First-principles data

r²SCAN gives LuCuTe2 (space group P2/m) a cell volume (8 atoms) of 217.4 Å³ and a volume per atom of 27.18 Å³.

PET-OMat-S (machine-learned potential) predicts that Zn4CdTe3Se2 (space group Cm) has a unit-cell volume of 568.2 Å³ and a number of formula units Z of 2.

PBE+D4 predicts that perovskite potassium magnesium trifluoride (space group Pm-3m) has a unit cell volume (5 atoms) of 66.92 Å³.

GGA-PBEsol gives Mn2NdBaO5 (space group P4/mmm) a unit cell volume of 113.3 Å³ and a number of formula units Z of 1.

r²SCAN predicts that Sn3Ti5 (space group P63/mcm) has a unit-cell volume of 303.7 Å³ and a number of atoms in the cell of 16.

r2SCAN+U+rVV10 gives VTlBr4 (space group C2/m) a unit cell volume (Z = 2) of 354.7 Å³.

MACE-MPA-0 (machine-learned potential) predicts that MgSrS2 (space group R-3m) has a unit-cell volume (hexagonal axes) of 270.6 Å³, a number of formula units Z of 3 and a volume per atom of 22.55 Å³.

GGA-PBEsol gives LaFe3O4 (space group Pm-3n) (remark: doubtful) a unit-cell volume of 176.3 Å³ and a number of formula units Z of 2.

PBE+D3(BJ) gives Sc2Te2ClI (space group P3m1) a cell volume of 177.3 Å³ and a number of formula units Z of 1.

GGA-PBE gives C14 Fe2Sc (space group P63/mmc) a conventional cell volume (Z = 4) of 167.8 Å³.

AM05 gives CdCa3F8 (space group Cmmm) a conventional cell volume of 324.0 Å³, a number of atoms in the cell of 24 and a volume per atom of 13.50 Å³.

r²SCAN predicts that Mg2BaCs2S4 (space group C2/m) has a conventional cell volume of 572.1 Å³ and a number of atoms in the cell of 18.

GGA-PBEsol gives lead metastannate (PbSnO3) (space group Pnma) a unit cell volume (20 atoms) of 269.6 Å³ and a volume per atom of 13.48 Å³.

rigid-ion Morse (force field) gives calcium magnesium dioxide (CaMgO2) (space group P4/mmm) a unit cell volume of 47.90 Å³ and a number of atoms in the cell of 4.

GGA-PBEsol gives V2TiBaO8 (space group C2/m) a conventional cell volume of 365.2 Å³ and a number of atoms in the cell of 24.

GGA-PBEsol gives SnCuPdSc (space group F-43m) a unit cell volume (Z = 4) of 264.6 Å³ and a volume per atom of 16.54 Å³.

HSE predicts that Al2SrP2 (space group P63/mmc) has a volume of the unit cell of 226.7 Å³ and a number of formula units Z of 2.

GGA-PBEsol predicts that Mo2IrZn (space group P4/mmm) has a unit cell volume (Z = 1) of 57.56 Å³.

r²SCAN gives Ag5Au2Ge (space group Pbam) a volume of the unit cell of 277.9 Å³ and a number of atoms in the cell of 16.

r²SCAN gives Co2Cr2V3Ta (space group I4mm) (remark: doubtful) a volume of the conventional unit cell (Z = 2) of 205.6 Å³ and a volume per atom of 12.85 Å³.

GGA-PBEsol gives Sn2Ta3Hf3 (space group R32) a cell volume V (hexagonal axes, Z = 3) of 470.3 Å³.

rev-vdW-DF2 predicts that Ge2Si (space group Imma) has a unit cell volume of 272.0 Å³ and a number of atoms in the cell of 12.

r2SCAN+SOC gives SnZn2Ag4GeS8 (space group P1) a cell volume V of 356.0 Å³, a number of formula units Z of 1 and a volume per atom of 22.25 Å³.

GGA-PBEsol predicts that Pt4MoV (space group Pmmm) has a cell volume V (6 atoms) of 87.22 Å³.

PBE+D3(BJ) predicts that PSe (space group P-3m1) has a cell volume V of 231.4 Å³, a number of atoms in the cell of 12 and a volume per atom of 19.28 Å³.

r²SCAN gives L21 AlTiFe2 a unit cell volume (16 atoms) of 197.9 Å³.

GFN1-xTB (tight binding) gives ordered GaP0.5As0.5 (space group P3m1) a unit cell volume of 278.8 Å³ and a number of atoms in the cell of 12.

r2SCAN+rVV10 predicts that IrNaS2 (space group R-3m) has a cell volume V (hexagonal axes) of 209.9 Å³ and a number of formula units Z of 3.

PET-OMAD-S+D3(BJ) (machine-learned potential) gives 3R-WS2 (space group R3m) a unit cell volume (hexagonal axes, 9 atoms) of 148.1 Å³.

r²SCAN predicts that CrRuAs (space group Pnma) has a cell volume of 178.1 Å³ and a number of atoms in the cell of 12.

vdW-DF-cx gives Os2Mo2N (space group P63/mmc) a volume of the unit cell (Z = 2) of 126.5 Å³.

GGA-PBE gives Ru6MoTi (space group P-6m2) a unit cell volume of 114.1 Å³, a number of atoms in the cell of 8 and a volume per atom of 14.27 Å³.